Formula, Space group, System, Theory, Result
monoclinic C₆H₂₀N₃O₈P, "P2₁, No. 4", -, r²SCAN+rVV10, electron mass (along b) 12 m_e; electron mass (at 2° from c) 40 m_e
triclinic C₁₀H₁₄B₂Cl₄N₂O₄Pd, "P1̄, No. 2", -, r²SCAN + spin-orbit coupling, valence spin splitting 0.00 meV; valence spin splitting coefficient α 0.00 eV Å; conduction spin splitting 0.00 meV; conduction spin splitting coefficient α 0.00 eV Å
CsRbZn2Bi2, P-3m1, -, r²SCAN, density 5.620 g/cm³; mean distance to the nearest neighbour 3.148 Å; lattice constant a 4.714 Å; lattice constant c 11.78 Å; mean distance from the Bi site to its 3 nearest neighbours 2.722 Å
Cu3Au(111) on C-ended WC(0001) (tungsten carbide structure), -, -, r²SCAN+rVV10, work of separation 3.62 J/m²; work of adhesion (at most twice the metal's surface energy) 3.26 J/m²; contact angle 0 degrees; spacing 1.57 Å
monoclinic Nb₂OF₈, "P2/c, No. 13", -, r²SCAN+rVV10, elastic constant (C46) 0.1 GPa
Sn5Si, Pm, -, r²SCAN, density 5.22 g/cm³; energy above competing phases 55 meV/atom; cohesive energy 3.44 eV/atom; states at Fermi level 0.00 per eV per atom
rhombohedral K₂MgInCl₆, "R3̄m, No. 166", -, r²SCAN+rVV10, field gradient Vzz (Mg) 0.89 ×10²¹ V/m²; field gradient's asymmetry (Mg) 0.00; quadrupole coupling size (Mg) 4.27 MHz; highest NQR line (Mg) 1.28 MHz
orthorhombic Cs₄TlBi₃, "Pmm2, No. 25", -, HSE, theoretical band gap with spin-orbit coupling 0.00 eV
tetragonal Cd₂OSe, "P4/nmm, No. 129", -, HSE, theoretical band gap 0.51 eV
monoclinic GaAl₃B₂P₆, "C2, No. 5", "neutral vacant aluminum site (site 1 of 3), pure-element reservoirs, 36-atom supercell", GGA-PBEsol, formation energy 3.03 eV
monoclinic C₈H₁₆Au₂N₈Zn, "C2/m, No. 12", -, r²SCAN+rVV10, elastic constant (C11) 56.4 GPa; elastic constant (C12) 10.2 GPa; elastic constant (C13) 7.9 GPa; elastic constant (C22) 32.9 GPa; elastic constant (C23) 10.0 GPa; elastic constant (C33) 16.5 GPa
orthorhombic Sr₂BiSe₄, "Pbam, No. 55", -, r²SCAN+rVV10, interband ε2 (0.5 eV) 9.5; interband ε2 (0.75 eV) 12; interband ε2 (1 eV) 8.8; interband ε2 (1.25 eV) 5.2; interband ε2 (1.5 eV) 2.7; interband ε2 (2 eV) 1.4